Calculated properties

InxAl1−xP (x = 0.5625)/AlAs1−xPx (x = 0.1875) interface on In0.5625Al0.4375P(001) | HSE06+SOC | valence band offset ΔE_v (positive if lower in the second layer): -0.134 eV | computed energy gap of the first layer: 2.185 eV | computed energy gap of the second layer: 1.883 eV
Y4As2O (space group I4/mmm, #139) | r²SCAN | volume: 21.9 Å³ per atom
tantalum vanadium carbide Ta2V2C3 (space group C2/m, #12) | r²SCAN (remark: metallic, and in good metals electrons carry most of the heat) | κ_e (Wiedemann–Franz, 300 K): 28 W/m-K | B/G ratio: 1.74 | longitudinal sound velocity: 6.47 km/s | v_t: 3.69 km/s | Debye velocity: 4.10 km/s | Debye temperature (Θ_D): 544 K | glass limit of κ_lat: 1.5 W/m-K
Au(HF2)F4 (space group C2, #5) | r²SCAN+SOC | r2SCAN band gap with spin-orbit coupling: 1.96 eV
SrAuSi (space group P3m1), neutral Si vacancy, 54-atom cell | vdW-DF3-opt1 | DOS near E_F (about ±0.4 eV): 0.542 states/eV per atom
IrRhNi2 (space group I-4m2), (100) surface, 3.6 Å film | LDA | computed E_g: 0.00 eV
magnesium zirconium nitride MgZrN2 (space group Pnma, #62) | HSE | electronic dielectric constant: 5.82 | n: 2.41 | linear birefringence: 0.192 | sub-bandgap reflectance: 0.171 | electronic polarizability: 7.82 Å³ per formula unit
barium indium ruthenium oxide Ba2InRuO6 (space group Fm-3m, #225) | r²SCAN | mean combined spin moment of each Ru atom and the polarization it induces: 2.93 μ_B
C16H15AgN4O3S (space group P-1) | r²SCAN+rVV10 | stiffness matrix element C11: 28.9 GPa | stiffness matrix element C12: 9.0 GPa | stiffness matrix element C13: 8.8 GPa | stiffness matrix element C22: 12.9 GPa | stiffness matrix element C23: 8.9 GPa | stiffness matrix element C33: 17.5 GPa
yttrium aluminum oxide Y4Al2O9 (space group P2_1/c, #14), (0 0 1) facet, terminated by half a layer of O over O, Y, Y, O, O, Al, AlO3, Y, Y, O, O, O, O, Y, Y, AlO3, Al, O, O, Y, Y, O and 2 O, from the bulk band edges | HSE | surface electron affinity (EA): 0.88 eV
BaAsF (space group Cmcm), electrons | HSE06+SOC | Seebeck coefficient (1e+18 cm⁻³ doping, 900 K): 0 μV K⁻¹ | Seebeck coefficient (1e+19 cm⁻³ doping, 900 K): 0 μV K⁻¹ | Seebeck coefficient (1e+20 cm⁻³ doping, 900 K): 0 μV K⁻¹ | Seebeck coefficient (1e+21 cm⁻³ doping, 900 K): 3 μV K⁻¹
Al0.1875Ga0.8125As0.5625P0.4375/AlxGa1−xP (x = 0.375) interface on AlAs0.1875P0.8125(001) | HSE06+SOC | conduction band offset ΔE_c (positive if lower in the first layer): -0.243 eV | valence band offset ΔE_v (positive if lower in the second layer): 0.443 eV | computed energy gap of the first layer: 1.923 eV | computed energy gap of the second layer: 2.123 eV
C22H24CuN6O10 (space group P-1, #2) | r²SCAN+rVV10 | Curie-Weiss temperature θ_CW: -0.24 K
SnxIr1−xO2 (x = 0.5) (space group P4_2/mnm, #136), randomly substituted solid solution | r²SCAN | crystal density: 9.12 g/cm^3
(HfO2)0.87(Al2O3)0.13 glass | r²SCAN+rVV10 (remark: a learned potential made the glass) | volumetric mass density: 8.33 g/cm^3
intermetallic Rh2Cu (space group P-3m1, #164) | r²SCAN | V_zz(Rh): -1.73 ×10²¹ V/m² | Rh quadrupolar asymmetry parameter η_Q: 0.00 | V_zz(Cu): -1.45 ×10²¹ V/m² | Cu quadrupolar asymmetry parameter η_Q: 0.00 | modulus of the copper nuclear quadrupole coupling e²Qq/h: 7.69 MHz | highest NQR transition frequency for Cu: 3.85 MHz